| compound | space group | system | method | remark | lowest stable charge state [e] |
|---|---|---|---|---|---|
| hafnium(IV) oxide (HfO2) | Pca21 | Mg–Al defect pair (Mg_Hf–Al_Hf) | HSE06 | shallow levels aren't counted | -3 |
| indium monophosphide (InP) | - | Se–O defect pair (Se_P–O_P) | HSE06 | the host may rearrange around O_P–Se_P(0); shallow levels aren't counted | 0 |
| gallium mononitride (GaN) | - | Ga–Zn defect pair (Ga_i–Zn_Ga) | HSE06 | Zn_Ga–Ga_i(0) has rearranged away from the named sites; shallow levels aren't counted | 0 |